DFT results

CSeTe$_{2}$Y$_{4}$ [P2/m, no. 10]
functional: DFT-r2SCAN
bulk modulus K: 77 GPa

AuInTe$_{2}$ [Pccm, no. 49]
functional: r2SCAN+rVV10
enthalpy of formation: -0.26 eV per atom

Y2Ir7B3 [P6/mmm], 193Ir Mössbauer spectrum
functional: DFT-r2SCAN
mean isomer shift δ with respect to metallic iridium: 0.15 mm/s

a-Ge$_{36}$Sb$_{32}$S$_{32}$
functional: r2SCAN+rVV10
remark: a learned potential made the glass
density (d): 4.667 g/cc
modulus of elasticity: 36.664 GPa
average coordination number: 3.083
mean bond length: 2.539 angstrom
energy of formation: -0.037 eV per atom